First-principles data

| Crystal | Symmetry | Functional | Result |
|---|---|---|---|
| CoSnF7 | P42/mmc | r2SCAN+U+rVV10 | unit-cell volume (Z = 2) 285.8 Å³ |
| alpha-SnO | P4/nmm, No. 129 | DFT-LDA | unit cell volume 65.89 Å³; number of atoms in the cell 4 |
| K2TlBiSe3 | P2_13, No. 198 | r2SCAN+rVV10 | volume of the conventional unit cell 884.5 Å³; number of formula units Z 4; volume per atom 31.59 Å³ |
| CaPbTi2O6 | Pmm2 | r²SCAN | volume of the conventional unit cell 129.7 Å³; number of atoms in the cell 10 |
| CuAu II | - | r²SCAN | volume of the unit cell (40 atoms) 582.0 Å³ |
| ZrTi3Re8 | P3m1 | r²SCAN | unit cell volume 197.3 Å³; number of formula units Z 1; volume per atom 16.44 Å³ |
| Ag2BaSrSb2 | P-4m2 | DFT-LDA | conventional cell volume 184.1 Å³; number of atoms in the cell 6 |
| AuAt2Cl | Cm, No. 8 | r2SCAN+rVV10 | unit cell volume 277.9 Å³; number of formula units Z 2 |
| Cd2Zn2TeSe3 | Fmm2 | GGA-PBE | volume of the conventional unit cell 896.8 Å³; number of formula units Z 4; volume per atom 28.03 Å³ |
| RbK4AuSb2 | R-3m, No. 166 | PBEsol+D3 | unit cell volume (hexagonal axes, 24 atoms) 849.4 Å³; volume per atom 35.39 Å³ |
| CuTaN2 | P4/mmm | r²SCAN | cell volume V 40.11 Å³; number of formula units Z 1 |
| Sr3CaS4 | Cmmm, No. 65 | vdW-DF-C09 | volume of the unit cell 411.9 Å³; number of formula units Z 2 |
| Cd3Zn2Sn | P4/mmm, No. 123 | HSE | conventional cell volume (Z = 1) 125.7 Å³; volume per atom 20.94 Å³ |
| CaTiPt6 | P4/mmm | GGA-PBEsol | conventional cell volume (8 atoms) 124.3 Å³ |
| Hg3Zn2S4Te | R3m | PET-MAD-S 1.6 (machine-learned potential) | volume of the conventional unit cell (hexagonal axes, 30 atoms) 754.8 Å³ |
| Bi2SbSe3 | P3m1 | PBE+D3(BJ) | unit cell volume (12 atoms) 340.0 Å³ |